At the r2SCAN meta-GGA level, KMoO3(IO3) (P21/c) shows an electric field gradient Vzz at K of -1.09 ×10²¹ V/m², an electric field gradient asymmetry η at the potassium nucleus of 0.91, a K quadrupolar coupling constant CQ (absolute value) of 1.58 MHz, a highest nuclear quadrupole resonance frequency of potassium of 0.895 MHz, an electric field gradient Vzz at Mo of 6.54 ×10²¹ V/m² and an electric field gradient asymmetry η at the molybdenum nucleus of 0.27. At the HSE06 hybrid DFT level, the zinc–zinc complex (Zn_Ga–Zn_Ga) in β-gallia shows a binding energy of the complex (isolated defects minus complex) for EF at midgap of -0.38 eV, a binding energy of the complex (isolated defects minus complex) for EF at the CBM of -0.38 eV and a binding energy of the complex (isolated defects minus complex) for neutral defects of 0.70 eV. According to r2SCAN meta-GGA, GaNi6Pt5 (Immm) has a ΔEf of -0.19 eV atom⁻¹. At the r2SCAN+rVV10 level, La2CoZnBi (P4/mmm) shows a ΔEf of -0.54 eV atom⁻¹. At the rev-vdW-DF2 level, BrNSi (P21/c) shows a magnetization M of 0.00 μB/atom. At the HSE06+SOC level, electrons as charge carriers in HfO6Si2 (C2/c) (remark: The electrons are so heavy that they may hop rather than move in bands, which the calculation assumes) shows a Seebeck coefficient at 300 K and a carrier concentration of 1e+18 cm⁻³ of -751 uV/K, a Seebeck coefficient at 300 K and a carrier concentration of 1e+19 cm⁻³ of -553 uV/K, a Seebeck coefficient at 300 K and a carrier concentration of 1e+20 cm⁻³ of -355 uV/K and a Seebeck coefficient at 300 K and a carrier concentration of 1e+21 cm⁻³ of -160 uV/K. According to HSE06 hybrid DFT, VPd (Pmma) (+0.75% uniaxial strain along [100]) (remark: without LO-TO splitting) has a highest optical phonon frequency at Γ of 231 cm-1. According to r2SCAN with HSE06 band edges, Co on Mg's site in SrLaMgTaO6 (Pc) (remark: further charges may be stable) has a 0–0 transition energy for electron capture starting from charge state +2 of 4.36 eV, a structural relaxation energy after a defect of charge +2 captures an electron of 0.69 eV, an average phonon energy for electron capture in charge state +2 of 70 meV, a lower bound on the HR factor for electron capture at charge +2 of 9.8 and an Eem (radiative e⁻ capture, initial charge +2) of 3.67 eV. According to DFT (PBEsol), AgCu2Nb (P4/mmm) has a ΔEf of 0.10 eV atom⁻¹. According to r2SCAN meta-GGA, Ba2PPt6Sb (C2/m) has a Fermi-level density of states of 0.37 per eV per atom. According to r2SCAN+SOC, free holes in ClGa4La3 (I4/mcm) (remark: The undoped crystal's own electrons and holes change the coefficient by 10 μV/K or more up to 10²¹ per cm³ at 300 K, up to 10²¹ at 600 K and up to 10²¹ at 900 K, and the second set's often at heavier doping and lower temperature too. Those values, of which some even have their sign reversed, hang on the overlap, and on giving electrons and holes the same relaxation time. r2SCAN can close a real gap. HSE06 gives these bands no gap) has a Seebeck coefficient at 600 K and a carrier concentration of 1e+18 cm⁻³ of -2 uV/K, a Seebeck coefficient at 600 K and a carrier concentration of 1e+19 cm⁻³ of -2 uV/K, a Seebeck coefficient at 600 K and a carrier concentration of 1e+20 cm⁻³ of -2 uV/K and a Seebeck coefficient at 600 K and a carrier concentration of 1e+21 cm⁻³ of -3 uV/K. According to r2SCAN+rVV10, wurtzite indium(III) antimonide has a ΔEf of -0.19 eV atom⁻¹. Measurements on InSb (F-43m) find a formation enthalpy of -30.5 kJ/mol (298.15 K).